Computed values

| Compound | Symmetry | System | Functional | Result | measured |
|---|---|---|---|---|---|
| KCu2MnCl6 | C2/c | - | r2SCAN+U+rVV10 | per-atom electron population of the occupied Cl(3p) states 5.6; chlorine 3p band centre (filled states only, Fermi level at zero) -3.35 eV | - |
| Ba3Er4O9 | R32 | - | r2SCAN shifted to the HSE06 gap | index of refraction at 589 nm for light polarized perpendicular to the c-axis 1.96; RI at 589 nm (along c) 1.99 | - |
| C2H9GaN2 | Cc | - | r2SCAN+rVV10 shifted to the HSE06 gap | refractive index at 589 nm in a direction 20° from the a axis 1.64; n (E ∥ b, λ = 589 nm) 1.65; 589 nm refractive index for polarization 16° off the c-axis 1.66 | - |
| rock-salt BaO | - | - | DSH | calculated smallest direct gap 4.607 eV | smallest direct gap 3.98 eV (NaCl type, single crystal, 2 K, direct gap at X point) |
| K3CaCe2O6 | C2/m | - | r2SCAN+U | shortest Ce–O bond length 2.34 Å; shortest Ca–O bond length 2.42 Å; shortest K–O bond length 2.77 Å | - |
| Ca5NpN5 | C2/m | - | r2SCAN shifted to the HSE06 gap | index of refraction at 15° to the b-axis for a wavelength of 589 nm 2.40; 589 nm refractive index for polarization 7° off the c-axis 2.76; refractive index at 589 nm in a direction 19° from the a axis 2.85 | - |
| TiSi3C4 | Pmm2 | - | DFT (PBEsol) | softest optical mode frequency at q = 0 (negative if unstable) 188.9 cm^-1; average ε∞ 10.26; mean long-wavelength refractive index 3.204 | - |
| Ta3Co5 | Cmcm | - | DFT (r2SCAN) | Fermi-level DOS projected onto Ta 5d orbitals (per eV per Ta atom) 0.47; Fermi-level DOS projected onto Co 3d orbitals (per eV per Co atom) 0.39 | - |
| CsTmS2 | R-3m | mobile electrons | r2SCAN + spin-orbit coupling | absolute Seebeck coefficient S(T = 600 K) at doping level N = 1e+18 cm⁻³ -599 uV/K; absolute Seebeck coefficient S(T = 600 K) at doping level N = 1e+19 cm⁻³ -402 uV/K; absolute Seebeck coefficient S(T = 600 K) at doping level N = 1e+20 cm⁻³ -211 uV/K; absolute Seebeck coefficient S(T = 600 K) at doping level N = 1e+21 cm⁻³ -69 uV/K | - |
| ordered Cs0.5Rb0.5Br | P4/mmm | - | r2SCAN+rVV10 | per-atom electron population of the occupied Cs(5p) states 6.0; centroid of the occupied Cs 5p PDOS (E_VBM = 0) -6.77 eV; per-atom electron population of the occupied Rb(4p) states 6.0; centroid of the occupied Rb 4p PDOS (E_VBM = 0) -9.29 eV; per-atom electron population of the occupied Br(4p) states 5.8; centroid of the occupied Br 4p PDOS (E_VBM = 0) -0.65 eV | - |
| AgCu2PS4 | I-42m | Cl on S's site | r2SCAN with HSE06 band edges | ZPL (h⁺ capture at q = -1) 1.31 eV; reorganisation energy λ for hole capture by a centre of charge -1 0.25 eV; average phonon energy for hole capture in charge state -1 24 meV; classical energy barrier for hole capture by multiphonon emission at charge -1 1.13 eV; luminescence band maximum for radiative capture of a hole by the defect with charge -1 1.06 eV; emission linewidth at 300 K for hole capture by the -1 charge state 0.28 eV | - |
| Ge2Sc2Se5 | R3m | - | rVV10 | softest optical mode frequency at q = 0 (negative if unstable) 25.71 cm^-1 | - |